Simulation summary

r2SCAN predicts that Cr3Zn2N (#213) (remark: the magnetic order is undecided) has a maximum on-site magnetic moment of 2.47 μ_B, a magnetization of 0.48 T, a magnitude of the spin polarization at the Fermi level of 40 % and a magnetic energy difference ΔE = E_other − EFM (lowest-energy other order) of -360 meV per magnetic atom.

r2SCAN predicts that Y2RuO6 (#14) has a maximum on-site magnetic moment of 1.01 μ_B, a magnetization of 0.00 T and a magnetic energy difference ΔE = E_other − EFM (lowest-energy other order) of -5 meV per magnetic atom.